CoSnSi (F-43m, no. 216) by r2SCAN, from the optical spectrum => intraband plasma frequency 5.82 eV
CaZrV2O8 (I-4m2), Ho on Ca's site by r2SCAN with HSE06 band edges (remark: further charges may be stable) => ZPL energy for hole capture by the 0 charge state 3.51 eV, relaxation energy E_rel (hole capture, initial charge 0) 0.99 eV, mean energy of the phonons coupled to hole capture by a centre of charge 0 88 meV, lower-bound Huang-Rhys factor for capture of a hole by the defect with charge 0 11.3, classical barrier height E_b for nonradiative h⁺ capture at q = 0 1.60 eV, free-to-bound emission peak (radiative hole capture, initial q = 0) 2.52 eV
MnGaTaO6 (P42nm, no. 102) by r2SCAN+U => K/μ 1.98, longitudinal acoustic velocity 7.41 km/s, shear sound velocity 4.07 km/s, v_m 4.53 km/s, Debye temp. 620 K, minimum phonon thermal conductivity 1.8 W/m·K
Al20.6Hf9.5La8O61.9 glass by r2SCAN meta-GGA (remark: a learned potential made the glass) => ε_s 14.487
HfTaGe2As2 (P4mm, no. 99), gap: HSE06, wavelength: 365, period: 100, width: 30, height: 150 by PBEsol, with independent particles => n_film(365 nm) 3.74, thin-film extinction coefficient (k) at λ = 365 nm 3.06
RhIrP (F-43m) by r2SCAN meta-GGA => average volume per atom 14.1 Å^3/atom
Be2C (Fm-3m), interstitial H by the study of a defect in HSE06 (with r2SCAN+rVV10's lattice and size correction) => donor level below the CBM (HSE06) 0.44 eV, defect acceptor charge transition level (CTL) relative to E_V from the HSE06 hybrid functional 1.48 eV, HSE06 ionization energy of the deepest defect level, measured from the nearer band edge 0.44 eV, HSE06 formation energy of H_i⁺ at the VBM (H2 gas reference) 2.19 eV
RhAuIn2 (P4/mmm) by r2SCAN meta-GGA => average volume per atom 18.1 Å^3/atom
FeNi2Ir3 (C2/m) by r2SCAN meta-GGA => Fermi-level density of states 0.93 per eV per atom
ThTeSeI2 (C2/m) by r2SCAN+rVV10 => convex hull distance ΔE_hull 60 meV atom⁻¹, cohesive energy 4.14 eV per atom, D_calc 5.99 g/cm3, formation enthalpy with spin-orbit coupling -1.242 eV per atom
Gd2NBr3 (P-1, no. 2) by r2SCAN+rVV10 => net magnetic moment μ 0.00 μB/atom
Cu2CdSnTe2S2 (Fmm2, no. 42), cadmium-site lithium by r2SCAN+rVV10 with HSE06 band edges => charge-state transition level (0/−1) referenced to the VBM 0.03 eV, charge-state transition level (0/−1) under the CBM 0.53 eV
BaSr2Al (P4mm, no. 99) by r2SCAN meta-GGA => ħω_p 2.09 eV, Fermi-surface rms average of v_F 4.11 ×10⁵ m/s, resistivity–mean free path product (ρλ) 52.9 ×10⁻¹⁶ Ω m², min. plasma freq. 0.34 eV, max. plasma freq. 2.55 eV, ρλ product along the best axis 35.8 ×10⁻¹⁶ Ω m²
TiNbSi (P-62m, no. 189) by r2SCAN meta-GGA => interband contribution to ε_2 at 0.5 eV 62, interband contribution to ε_2 at 0.75 eV 37, interband contribution to ε_2 at 1 eV 34, interband contribution to ε_2 at 1.25 eV 30, interband contribution to ε_2 at 1.5 eV 36, interband contribution to ε_2 at 2 eV 30
Y12Ni6Sn (Im-3, no. 204) by r2SCAN meta-GGA => spontaneous magnetization 0.044 T, spin polarization of the density of states at the Fermi level -13 %
SrMgRh2Ga2 (P-3m1, no. 164) by r2SCAN meta-GGA => Fermi-level density of states 0.35 per eV per atom